{"formula": "rhombohedral MgCN2", "sg": "R-3m", "xc": "DFT-r2SCAN", "conventional cell volume (hexagonal axes, 12 atoms) [Å³]": 129.6}
{"formula": "tetragonal MnTiN2", "sg": "P4/nmm", "xc": "DFT-r2SCAN", "conventional cell volume [Å³]": 76.32, "number of atoms in the cell": 8}
{"formula": "orthorhombic La2MnFeSi4", "sg": "Amm2", "xc": "DFT-r2SCAN", "conventional cell volume (Z = 2) [Å³]": 305.1, "volume per atom [Å³]": 19.07}
{"formula": "tetragonal MnH2", "sg": "I4/mmm", "xc": "DFT-PBEsol", "remark": "not the ground state", "conventional cell volume (6 atoms) [Å³]": 34.02, "volume per atom [Å³]": 5.670}
{"formula": "triclinic Li12MgFe3(HPO4)4(PO4)4", "sg": "P-1", "xc": "r2SCAN+U", "conventional cell volume (Z = 1) [Å³]": 567.0}
{"formula": "trigonal ordered Si0.5Ge0.25Sn0.25", "sg": "P3m1", "xc": "DFT-PBE", "conventional cell volume [Å³]": 99.49, "number of atoms in the cell": 4}
{"formula": "ZnZrBi", "sg": "P4/nmm", "xc": "PET-OMAD-S (machine-learned potential)", "conventional cell volume [Å³]": 132.2, "number of formula units Z": 2, "volume per atom [Å³]": 22.03}
{"formula": "Sb2Te2Se", "sg": "Immm", "xc": "DFT-r2SCAN", "conventional cell volume [Å³]": 317.5, "number of formula units Z": 2}
{"formula": "hexagonal Rb6CrP4", "sg": "P63mc", "xc": "r2SCAN+rVV10", "conventional cell volume [Å³]": 737.0, "number of atoms in the cell": 22}
{"formula": "cubic Hf4Co7Ge6", "sg": "Im-3m", "xc": "DFT-PBE", "conventional cell volume (34 atoms) [Å³]": 481.7, "volume per atom [Å³]": 14.17}
{"formula": "tetragonal Sc2PSe", "sg": "P4/mmm", "xc": "DFT-r2SCAN", "conventional cell volume (Z = 1) [Å³]": 77.86, "volume per atom [Å³]": 19.46}
{"formula": "Sr2CaIr", "sg": "Pnma", "xc": "DFT-PBEsol", "conventional cell volume [Å³]": 511.8, "number of formula units Z": 4}
{"formula": "monoclinic LaPaN3", "sg": "C2/m", "xc": "DFT-r2SCAN", "conventional cell volume [Å³]": 309.4, "number of formula units Z": 4, "volume per atom [Å³]": 15.47}
{"formula": "monoclinic PdNiGeSi", "sg": "P21/m", "xc": "PET-OMat-S (machine-learned potential)", "conventional cell volume (Z = 2) [Å³]": 115.7}
{"formula": "tetragonal CoPt5Zn4", "sg": "P4/mmm", "xc": "DFT-PBEsol", "conventional cell volume (Z = 1) [Å³]": 137.7, "volume per atom [Å³]": 13.77}
{"formula": "tetragonal ordered Sc4FeIn1.5Ga1.5", "sg": "I4/mmm", "xc": "DFT-r2SCAN", "conventional cell volume (32 atoms) [Å³]": 609.9, "volume per atom [Å³]": 19.06}
{"formula": "orthorhombic Ti3Ga", "sg": "Cmcm", "xc": "DFT-HSE06", "conventional cell volume (16 atoms) [Å³]": 257.9}
{"formula": "Pu3PbB", "sg": "Pm-3m", "xc": "DFT-r2SCAN", "conventional cell volume (5 atoms) [Å³]": 124.5, "volume per atom [Å³]": 24.91}
{"formula": "tetragonal LuSc3N4", "sg": "P4/mmm", "xc": "DFT-r2SCAN", "conventional cell volume [Å³]": 95.85, "number of atoms in the cell": 8}
{"formula": "CaCl2-type CaBr2", "xc": "DFT (LDA)", "conventional cell volume [Å³]": 181.5, "number of atoms in the cell": 6, "volume per atom [Å³]": 30.25}
{"formula": "beta-BaCu2S2", "xc": "HSEsol", "conventional cell volume (Z = 2) [Å³]": 185.8}
{"formula": "CoAl2", "sg": "Fd-3m", "xc": "DFT-r2SCAN", "conventional cell volume (Z = 32) [Å³]": 1252}
{"formula": "CaWO4", "sg": "P2/c", "xc": "DFT-r2SCAN", "conventional cell volume [Å³]": 152.6, "number of formula units Z": 2, "volume per atom [Å³]": 12.72}
{"formula": "monoclinic CoTi2Se4", "sg": "C2/m", "xc": "DFT-PBEsol", "conventional cell volume [Å³]": 241.0, "number of formula units Z": 2, "volume per atom [Å³]": 17.22}